Calculated properties

r2SCAN meta-GGA gives hexagonal MnLa4OS6 (P6_3mc) an electron effective mass of 3.30 m0.